DFT-r2SCAN predicts that CuLuO2 (No. 166) has a unit cell volume (hexagonal axes) of 173.6 Å³, a number of atoms in the cell of 12 and a volume per atom of 14.47 Å³. SG4 gives BeHg3Se2Te2 (No. 25) a unit cell volume (8 atoms) of 225.6 Å³. DFT-r2SCAN gives Au5PdSn6 (No. 164) a unit cell volume of 268.8 Å³ and a number of formula units Z of 1. DFT-r2SCAN predicts that AsBiY2 (No. 129) has a volume of the conventional unit cell (8 atoms) of 257.8 Å³.